First-principles data

Formula; Space group; Functional; Result
TlIn2AlF6; P-1; r2SCAN meta-GGA; "nearest neighbours (Al–F) 1.79 Å; nearest neighbours (In–F) 2.49 Å; nearest neighbours (Tl–F) 2.84 Å"
cubic Al7Ni16Zr6; Fm-3m; r2SCAN meta-GGA; "nearest neighbours (Ni–Al) 2.37 Å; nearest neighbours (Zr–Ni) 2.81 Å"
tetragonal V3O10As; P-4m2; r²SCAN+rVV10; "nearest neighbours (V–O) 1.58 Å; nearest neighbours (As–O) 1.69 Å"
Rb2CeNd2Se6; C2/m; r²SCAN+rVV10; "nearest neighbours (Ce–Se) 2.86 Å; nearest neighbours (Nd–Se) 2.96 Å; nearest neighbours (Rb–Se) 3.44 Å"
orthorhombic AmAl2EuO6; Imm2; r2SCAN meta-GGA; "nearest neighbours (Al–O) 1.88 Å; nearest neighbours (Am–O) 2.35 Å; nearest neighbours (Eu–O) 2.36 Å"
orthorhombic Ga6Co6Hf; Immm; r2SCAN meta-GGA; "nearest neighbours (Co–Co) 2.44 Å; nearest neighbours (Co–Ga) 2.48 Å; nearest neighbours (Hf–Ga) 2.82 Å"
LiSr2CuAs2; P-6m2; r2SCAN meta-GGA; "nearest neighbours (Cu–As) 2.51 Å; nearest neighbours (Li–As) 2.51 Å; nearest neighbours (Sr–Cu) 3.27 Å"
trigonal V2AcCs3O8; P-3m1; r2SCAN meta-GGA; "nearest neighbours (V–O) 1.65 Å; nearest neighbours (Ac–O) 2.49 Å; nearest neighbours (Cs–O) 2.89 Å"
monoclinic NiNb3Si3; C2/m; r2SCAN meta-GGA; "nearest neighbours (Ni–Si) 2.20 Å; nearest neighbours (Si–Si) 2.37 Å; nearest neighbours (Nb–Si) 2.60 Å"
tetragonal Zn4CsSb3; P4/mmm; r²SCAN+rVV10; "nearest neighbours (Zn–Sb) 2.67 Å; nearest neighbours (Cs–Sb) 3.92 Å"
triclinic C12H20N4O2; P-1; r²SCAN+rVV10; "nearest neighbours (H–N) 1.02 Å; nearest neighbours (C–H) 1.08 Å; nearest neighbours (C–O) 1.23 Å; nearest neighbours (C–N) 1.34 Å; nearest neighbours (C–C) 1.39 Å"
monoclinic Al6Ga2Hf; C2/m; r2SCAN meta-GGA; "nearest neighbours (Ga–Al) 2.71 Å; nearest neighbours (Al–Al) 2.72 Å; nearest neighbours (Hf–Ga) 2.84 Å"
rhombohedral RhZnSr3O6; R-3c; r2SCAN meta-GGA; "nearest neighbours (Rh–O) 2.01 Å; nearest neighbours (Zn–O) 2.19 Å; nearest neighbours (Sr–O) 2.48 Å"
orthorhombic CoTb5Sb2; Pnma; r²SCAN+rVV10; "nearest neighbours (Tb–Co) 2.69 Å; nearest neighbours (Tb–Sb) 3.10 Å"
orthorhombic CeLaSe3; Pnma; r²SCAN+rVV10; "nearest neighbours (Ce–Se) 2.97 Å; nearest neighbours (La–Se) 2.99 Å"
cubic Tl18Na15K6H; Pm-3; r2SCAN meta-GGA; "nearest neighbours (Tl–H) 2.40 Å; nearest neighbours (Na–Tl) 3.17 Å; nearest neighbours (K–Tl) 3.68 Å"
monoclinic PdMg11Sr; C2/m; r2SCAN meta-GGA; "nearest neighbours (Mg–Pd) 2.81 Å; nearest neighbours (Mg–Mg) 2.87 Å; nearest neighbours (Sr–Mg) 3.62 Å"
hexagonal Ba5Re3O18N; P63cm; r2SCAN meta-GGA; "nearest neighbours (N–O) 1.25 Å; nearest neighbours (Re–O) 1.74 Å; nearest neighbours (Ba–O) 2.67 Å"
triclinic C22H10Cl4N2; P-1; r²SCAN+rVV10; "nearest neighbours (C–H) 1.08 Å; nearest neighbours (C–N) 1.16 Å; nearest neighbours (C–C) 1.37 Å; nearest neighbours (C–Cl) 1.70 Å"
tetragonal InZrSc2O; P4/mmm; r2SCAN meta-GGA; "nearest neighbours (Sc–O) 2.18 Å; nearest neighbours (Zr–O) 2.32 Å; nearest neighbours (Zr–In) 3.09 Å"
monoclinic Rb2Cu4Cm4S9; C2/m; r2SCAN meta-GGA; "nearest neighbours (Cu–S) 2.34 Å; nearest neighbours (Cm–S) 2.72 Å; nearest neighbours (Rb–S) 3.24 Å"
orthorhombic Al6Ag6La; Immm; r2SCAN meta-GGA; "nearest neighbours (Ag–Al) 2.69 Å; nearest neighbours (Al–Al) 2.69 Å; nearest neighbours (La–Ag) 3.15 Å"
BaMgZnBi2; P3m1; r²SCAN+rVV10; "nearest neighbours (Mg–Bi) 2.87 Å; nearest neighbours (Zn–Bi) 2.88 Å; nearest neighbours (Ba–Bi) 3.51 Å"
monoclinic Nd2Na3SbSe6; C2/m; r²SCAN+rVV10; "nearest neighbours (Sb–Se) 2.88 Å; nearest neighbours (Nd–Se) 2.95 Å; nearest neighbours (Na–Se) 2.99 Å"